First-principles data

Crystal, Space group, Theory, Conventional cell volume (14 atoms) [Å³]
Ni₃Sn₃Sb, Cm, vdW-DF-C09, 251.3